AgCu2O4 (P-1) by r²SCAN → computed energy gap 0.0 eV
SrAg6Sb2 (P4/mmm) by r²SCAN → K0 59 GPa
SrCdOS (P6_3mc) by HSE06 → computed minimum direct band gap 3.00 eV, computed band gap with SOC 2.98 eV
CoMnTe (Cmcm) by r2SCAN+rVV10 → layer height h from lowest to highest nucleus 5.64 Å, interlayer d-spacing of the bulk 8.63 Å, shortest interlayer contact 3.99 Å
high-temperature barium germanate by r²SCAN → mass-specific isochoric heat capacity at 298 K 0.377 J/g·K
LiBS3 (Pnma) by r²SCAN → electron effective mass along b 0.25 m_0, electron effective mass along a 1.2 m_0, conduction-band effective mass along c 5.1 m_0
SrLa2SnO6 (R-3), -4.5% uniaxial strain along [11-20] by PBEsol → E_strain 14.09 meV per atom, uniaxial stress σ (positive in tension) -6.148 GPa
Ca2(C2O4)Cl2·2H2O (C2/m), at 300 K by r²SCAN → 3rd-order/2nd-order force ratio in percent for thermal displacements with classical statistics 15
K4BaV6O18 (R3c) by r²SCAN → m*_DOS (electrons) 20 m_0, effective conduction band density of states (300 K) 2.2e+21 per cm³, energy separation to the next conduction band 0.00 eV, hole effective mass mh* 13 m_0, mdh* 11 m_0, VB effective density of states at room temperature 9.1e+20 per cm³
La2Ag3 (I4/mmm) by r²SCAN → Vzz(La) -4.77 ×10²¹ V/m², asymmetry parameter of the electric field gradient at La 0.00, size of the La NMR quadrupolar coupling CQ 23.8 MHz, maximum lanthanum nuclear quadrupole resonance (NQR) frequency 5.09 MHz
NaNiIO6 (P312) by r²SCAN → k²_max (thickness-shear mode) 1.0 %, highest transverse thin-film piezoelectric coefficient e31,f 0.35 C/m2, largest piezoelectric energy harvesting (PEH) figure of merit 1.4 GPa
C6H22B10Ge2 (P2/c) by r2SCAN+rVV10 → VB1–VB2 splitting 0.00 eV